Computed values

formula	symmetry	method	distance to the next valence band [eV]
ZnGa2Te2Se2	P1, no. 1	r2SCAN+rVV10	0.10
SrEr2O4	Pnma, no. 62	r2SCAN meta-GGA	0.00
CsCeCuS3	Cmcm	r2SCAN+rVV10	0.00
LiAg3HfS4	P-43m, no. 215	r2SCAN meta-GGA	0.00
C15H14BrNO	P-1, no. 2	r2SCAN+rVV10	0.02
Cs3RbCd2H8	P-3m1	r2SCAN meta-GGA	0.24
C12H16N2O4	P-1, no. 2	r2SCAN+rVV10	0.08
AgSeCl5	C2/c, no. 15	r2SCAN+rVV10	0.24
BaBeBr4	Pnna, no. 52	r2SCAN+rVV10	0.00
Ba3GeO	Pnma	r2SCAN+rVV10	0.00
AcBeThN3	P21/m	r2SCAN meta-GGA	0.00
Rb5InPb8	R-3m, no. 166	r2SCAN meta-GGA	0.36
Mg2GeS4	I-42m	r2SCAN meta-GGA	0.25
Pb(N3)Cl	P2_1/m, no. 11	r2SCAN meta-GGA	0.00
Hf2ON2	P1, no. 1	r2SCAN meta-GGA	0.08
melilite-type Nd2Be2SiO7	-	r2SCAN meta-GGA	0.00
C10H18N2O6	P21	r2SCAN+rVV10	0.00
LiLaOSe	P4/nmm, no. 129	r2SCAN meta-GGA	0.00
CrB2O6	Ibam, no. 72	r2SCAN meta-GGA	0.07
Cs2PbMgBr6	Fm-3m, no. 225	r2SCAN+rVV10	0.20
K2PbCr2O8	R-3m	r2SCAN meta-GGA	0.22
La6MgGe2Se14	P3, no. 143	r2SCAN+rVV10	0.08
CsTbTe4	P4/nbm, no. 125	r2SCAN+rVV10	0.76
C17H18BrO2P	P-1, no. 2	r2SCAN+rVV10	0.00
Na2HfSi4O11	C2/c, no. 15	r2SCAN meta-GGA	0.01
Cs3La3CeS8	R-3m, no. 166	r2SCAN+rVV10	0.00
SrLa2Ta2N6	I4/mmm, no. 139	r2SCAN meta-GGA	0.09
ZnCo2O4	Fd-3m	r2SCAN+U	0.00
C4H14O6P2Sn	P2_1/c, no. 14	r2SCAN+rVV10	0.00
C13H11Cl2N	P-1, no. 2	r2SCAN+rVV10	0.07
BiHfSbO6	P-31c, no. 163	r2SCAN meta-GGA	1.07
LaYH2Cl4	P-6m2, no. 187	r2SCAN+rVV10	0.60